[r²SCAN] V3C2N (Immm): volume of the conventional unit cell = 105.8 Å³, number of atoms in the cell = 12, volume per atom = 8.812 Å³
[HSE] CsKBiF6 (P3m1): unit cell volume = 177.0 Å³, number of atoms in the cell = 9, volume per atom = 19.67 Å³
[GGA-PBE] Li2In2TaNb3N8 (C222): unit cell volume (32 atoms) = 353.7 Å³, volume per atom = 11.05 Å³
[PET-OMAD-S (machine-learned potential)] HfTiRuN3 (P3m1): conventional cell volume = 60.26 Å³, number of atoms in the cell = 6
[MACE-MPA-0 (machine-learned potential)] Rb2SrMgBi2 (P-4m2): conventional cell volume = 249.1 Å³, number of atoms in the cell = 6
[GGA-PBE] ordered Ta0.5Nb0.5N (Imm2): unit-cell volume = 87.27 Å³, number of atoms in the cell = 8
[r²SCAN+rVV10] La2Ga2Se (R-3m): conventional cell volume (hexagonal axes, Z = 3) = 383.9 Å³
[r²SCAN+rVV10] LaGeP2 (P21/m): cell volume V (16 atoms) = 358.7 Å³
[r²SCAN] La3LuLi4O4 (I4mm): volume of the conventional unit cell (24 atoms) = 571.3 Å³
[HSE06+D3] Ba2SCl2 (P-3m1): unit cell volume (Z = 1) = 161.5 Å³
[optB88-vdW] CsSnI2Cl (P4/mmm): volume of the unit cell = 223.7 Å³, number of atoms in the cell = 5
[LDA] MgYAu2Zn2 (P-3m1): volume of the unit cell = 107.4 Å³, number of atoms in the cell = 6
[r²SCANh] Ca24IrSb7(BO3)8 (P-3m1): conventional cell volume (64 atoms) = 1146 Å³
[GFN1-xTB (tight binding)] Al4NP3 (P-4m2): cell volume = 152.6 Å³, number of formula units Z = 1
[GFN1-xTB (tight binding)] rock-salt PbSe: cell volume = 208.0 Å³, number of formula units Z = 4
[r²SCAN] TlPb2SbO6 (C2/c): volume of the unit cell = 574.0 Å³, number of formula units Z = 4
[MACE-MPA-0 (machine-learned potential)] Sn2ZrTiO6 (R3m): cell volume (hexagonal axes, 30 atoms) = 430.7 Å³, volume per atom = 14.36 Å³
[LDA] rock-salt AgCl: volume of the unit cell (8 atoms) = 153.9 Å³, volume per atom = 19.23 Å³
[r²SCAN] Mo2As3 (P-6m2): conventional cell volume = 89.09 Å³, number of atoms in the cell = 5
[r²SCAN] BaSbO3 (C2/m): unit cell volume (Z = 4) = 304.2 Å³
[GGA-PBEsol] ScMn3Pb2 (P-3m1) (remark: not the ground state): volume of the unit cell = 107.7 Å³, number of atoms in the cell = 6
[GGA-PBEsol] LaTlSe2 (R-3m): cell volume (hexagonal axes) = 369.6 Å³, number of atoms in the cell = 12
[r²SCAN+rVV10] ThReBr (P-3m1): volume of the unit cell (6 atoms) = 169.3 Å³
[r²SCAN] zinc-blende AlAs (F-43m): volume of the unit cell (Z = 4) = 182.9 Å³, volume per atom = 22.86 Å³
[BEEF-vdW] cubic perovskite SrGeO3: volume of the conventional unit cell = 57.70 Å³, number of formula units Z = 1
[r²SCAN] CdLaPt2Al2 (P-3m1): volume of the unit cell (Z = 1) = 119.9 Å³
[GGA-PBEsol] PtCu3 (Pm-3m): conventional cell volume = 49.10 Å³, number of atoms in the cell = 4, volume per atom = 12.28 Å³
[HSEsol] Cu2BeSiTe4 (I-4): cell volume V (Z = 2) = 390.4 Å³
[r²SCAN+U] Fe3TiO6 (P1): volume of the unit cell (20 atoms) = 207.0 Å³, volume per atom = 10.35 Å³
[GGA-PBEsol] RuPd4CoSi3 (Amm2): unit cell volume (18 atoms) = 239.1 Å³, volume per atom = 13.28 Å³
[r²SCAN] Ca2MnPd3As4 (P-4m2): cell volume V = 191.3 Å³, number of formula units Z = 1
[GGA-PBE] Bi2GeO5 (Cmc21): unit cell volume = 487.7 Å³, number of formula units Z = 4